crystal & method & remark & surface stress change [N/m] \\
\hline
3C-SiC(111) Si face with a mixed CN/As (2:1) termination at a strain of −3% & PBEsol & counted from the hydrogen-terminated face & -1.63 \\